DFT results

According to LDA, a film, in (100) orientation, of Ni8Nb (about 11 Å thick ({110} on the underlying cubic axes)) (remark: doubtful: the smearing may have much effect on the result) has a net spin moment of 0.1 Bohr magnetons per atom.
At the r²SCAN level, monoclinic Cu3RhNi (space group Cc) shows a net spin moment of 0.2 Bohr magnetons per atom.
At the r²SCAN level, orthorhombic Ta2YO5N (space group Pna2_1) shows a net spin moment of 0.0 Bohr magnetons per atom.
At the rVV10 level, trigonal VMoS2Se2 (space group P3m1) (at 2 GPa) shows a net spin moment of 0.1 Bohr magnetons per atom.